Within r2SCAN+rVV10, P63/mmc NbSe2(0001) on R3m MoS2(0001) (remark: this method failed a lab check: work of separation) is found to have an interfacial work of separation of 0.315 J/m².